Computed values

According to r²SCAN+rVV10, C15H11FO in P-1 has an electron DOS effective mass of 9.2 mₑ, an effective density of states in the conduction band at 300 K of 7e+20 cm^-3, an E_CB2 − E_CB1 of 0.33 eV, a valence-band hole effective mass of 7.3 mₑ, a hole DOS effective mass of 7.7 mₑ and an effective density of states for holes at T = 300 K of 5.4e+20 cm^-3. According to r2SCAN, a neutral vacancy on the indium sublattice in Heusler Pd2ZrIn (In-rich limit) (remark: ends as Pd on In's site beside a vacancy of Pd) has a formation energy before geometry optimization of 2.81 eV and a change in total magnetic moment of 0.0 μ_B. According to HSE06, Rb2MnTe2 in Ibam has a calculated minimum direct energy gap of 3.30 eV and a calculated SOC-corrected band gap of 2.99 eV. According to r2SCAN, Nb2MoAl in P4/mmm has a theoretical density of 7.613 g/cm3 and an average nearest-neighbour interatomic distance of 2.793 Å.